First-principles data

Task: estimate the DFT (r2SCAN) result for orthorhombic manganese indium chromium selenide (MnInCrSe3) (#63).
Answer: vibrational entropy (50 K) 42.0 J/(mol K), vibrational entropy (100 K) 101.4 J/(mol K), vibrational entropy (200 K) 187.8 J/(mol K), vibrational entropy (298 K) 243.6 J/(mol K), vibrational entropy (600 K) 346.2 J/(mol K) and vibrational entropy (1000 K) 421.8 J/(mol K)

Q: What does r²SCAN+rVV10 give for tetragonal CmTeCl (#129)?
A: The vibrational entropy (50 K) is 0.79 k_B per atom, the vibrational entropy (100 K) is 2.07 k_B per atom, the vibrational entropy (200 K) is 3.85 k_B per atom, the vibrational entropy (298 K) is 4.98 k_B per atom, the vibrational entropy (600 K) is 7.04 k_B per atom and the vibrational entropy (1000 K) is 8.56 k_B per atom.

Q: What does DFT (r2SCAN) give for antiperovskite Ti3InN?
A: The vibrational entropy (50 K) is 8.5 J/(mol K), the vibrational entropy (100 K) is 35.0 J/(mol K), the vibrational entropy (200 K) is 88.0 J/(mol K), the vibrational entropy (298 K) is 128.0 J/(mol K), the vibrational entropy (600 K) is 208.0 J/(mol K) and the vibrational entropy (1000 K) is 270.0 J/(mol K).

Q: What does r²SCAN+rVV10 give for HfNI (R-3m)?
A: The vibrational entropy (50 K) is 9.6 J/(mol K), the vibrational entropy (100 K) is 30.6 J/(mol K), the vibrational entropy (200 K) is 63.3 J/(mol K), the vibrational entropy (298 K) is 86.7 J/(mol K), the vibrational entropy (600 K) is 134.1 J/(mol K) and the vibrational entropy (1000 K) is 171.0 J/(mol K).

Q: What does r²SCAN+rVV10 give for rhombohedral (CH6N3)(BF4) (#160)?
A: The vibrational entropy (50 K) is 27 J/(mol K), the vibrational entropy (100 K) is 74 J/(mol K), the vibrational entropy (200 K) is 150 J/(mol K), the vibrational entropy (298 K) is 213 J/(mol K), the vibrational entropy (600 K) is 366 J/(mol K) and the vibrational entropy (1000 K) is 507 J/(mol K).

Task: estimate the r²SCAN+rVV10 result for monoclinic Sr2SnSbAs (#11).
Answer: vibrational entropy (50 K) 38.5 J/(mol K), vibrational entropy (100 K) 95.0 J/(mol K), vibrational entropy (200 K) 171.0 J/(mol K), vibrational entropy (298 K) 218.5 J/(mol K), vibrational entropy (600 K) 304.5 J/(mol K) and vibrational entropy (1000 K) 368.0 J/(mol K)

Q: What does DFT (r2SCAN) give for orthorhombic manganese thorium selenide (MnThSe3) (#63)?
A: The vibrational entropy (50 K) is 28.5 J/(mol K), the vibrational entropy (100 K) is 80.0 J/(mol K), the vibrational entropy (200 K) is 154.0 J/(mol K), the vibrational entropy (298 K) is 201.0 J/(mol K), the vibrational entropy (600 K) is 286.5 J/(mol K) and the vibrational entropy (1000 K) is 350.0 J/(mol K).

Q: What does DFT (r2SCAN) give for chantalite (CaAl2SiO4(OH)4)?
A: The vibrational entropy (50 K) is 5 J/(mol K), the vibrational entropy (100 K) is 29 J/(mol K), the vibrational entropy (200 K) is 104 J/(mol K), the vibrational entropy (298 K) is 182 J/(mol K), the vibrational entropy (600 K) is 378 J/(mol K) and the vibrational entropy (1000 K) is 550 J/(mol K).